Calculated properties

Sn₂Mn₂Na₃ (P6/mmm) | DFT (r2SCAN) | mean atomic volume: 40 Å^3/atom
AlIn₂Sb₃ (I4̄m2) | PET-OMAD-S (machine-learned potential) | stiffness matrix element C44: 30.82 GPa | polycrystalline Poisson's ratio ν (Hill average): 0.283 | empirically estimated Vickers hardness: 3.502 GPa | polycrystalline longitudinal elastic wave velocity v_l: 3.812 km/s | v_t (polycrystal): 2.096 km/s | Debye characteristic temperature from elastic data: 217.7 K
Al₂CuAu (P3m1) | DFT (r2SCAN) | lowest optical-branch frequency at the BZ center (negative for an imaginary mode): 70.55 cm⁻¹
SnS2Cl2 (P21/c) | HSE06+D3 | theoretical smallest valence-to-conduction band separation at the same k-point: 3.09 eV | crystal density: 3.62 g cm⁻³ | energy relative to competing phases: 68 meV atom⁻¹
Y2O3 (R-3c) | DFT (r2SCAN) | crystal density: 5.15 g cm⁻³ | energy relative to competing phases: 50 meV atom⁻¹ | cohesive energy: 7.17 eV atom⁻¹ [measured: Y2O3 (Ia-3): density 5.01 g/cm³ (theoretical density); Y2O3 (cubic, Ia-3): cohesive energy 7.27 eV per atom (atomization enthalpy at 298 K, thermochemical cycle)]
NiPdGeSi (Pm) | MACE-MPA-0 (machine-learned potential) | VRH shear modulus G: 55.92 GPa | VRH Young's modulus: 147.0 GPa
HgPd₂H₂ (I4/mmm) | DFT-PBEsol | ΔH_f: -0.2 eV atom⁻¹
CaBrCl (P4/nmm) | DFT (r2SCAN) | mean atomic volume: 26 Å^3/atom
Al₃Sc (Pm3̄m), at the lattice parameters of LiAl₃ | DFT-PBE | theoretical electronic band gap: 0.0 eV
B2 GaCo (Pm3̄m) | DFT (r2SCAN) | electronic density of states near the Fermi level (within about 0.2 eV): 0.523 states/eV per atom | average v_F: 2.629 10⁵ m/s | ħω_p (directional average): 4.088 eV | product of resistivity and electron mean free path, averaged over directions: 15.68 10⁻¹⁶ Ω m²
wurtzite ZnO (P6₃mc), at 8 gigapascals | PBE+D3 | theoretical electronic band gap: 0.8 eV [measured: ZnO (adamantine, P63mc) at ambient pressure: band gap 3.3 eV (300 K)]
MoGe (P6̄m2) | DFT (LDA) | ΔH_f: -0.1 eV atom⁻¹